DFT results

Crystal  Symmetry  Case  Theory  Remark  Result
CaBi6S4  P-3m1, trigonal  -  Meep, on r²SCAN  -  wire-grid PER at 365 nm 50.8 dB; wire-grid polarizer transmittance at 365 nm 60 %
PrAu9Zn3  C2/m  -  Meep, on r²SCAN  -  wire-grid PER at 365 nm 20.7 dB; wire-grid polarizer transmittance at 365 nm 64 %
MnGaAl2  I4/mmm, tetragonal  -  Meep, on r²SCAN  -  wire-grid PER at 365 nm 37.2 dB; wire-grid polarizer transmittance at 365 nm 68 %
CaTlPb2  P42/mmc, tetragonal  -  Meep, on r²SCAN  -  wire-grid PER at 365 nm 17.3 dB; wire-grid polarizer transmittance at 365 nm 65 %
BaLaBi  I4/mmm, tetragonal  gap: HSE06, wavelength: 365, period: 100, width: 30, height: 150  Meep, on PBEsol  -  wire-grid PER at 365 nm 25.5 dB; wire-grid polarizer transmittance at 365 nm 65 %
orthorhombic Bi5O7I  -  -  Meep, on r²SCAN with the gap of HSE06  -  wire-grid PER at 365 nm 0.5 dB; wire-grid polarizer transmittance at 365 nm 96 %
MoGeSi  P4/nmm, tetragonal  gap: HSE06, wavelength: 365, period: 100, width: 30, height: 150  an index that was given by hand  with an index that was given by hand  wire-grid PER at 365 nm 56.1 dB; wire-grid polarizer transmittance at 365 nm 59 %; film refractive index at 365 nm 3.94; k_film(365 nm) 2.35
L21 Cu2ZrIn  -  -  Meep, on r²SCAN  -  wire-grid PER at 365 nm 34.1 dB; wire-grid polarizer transmittance at 365 nm 64 %
Fe9ZnGe2  P4/mmm, tetragonal  -  Meep, on r²SCAN  -  wire-grid PER at 365 nm 24.8 dB; wire-grid polarizer transmittance at 365 nm 66 %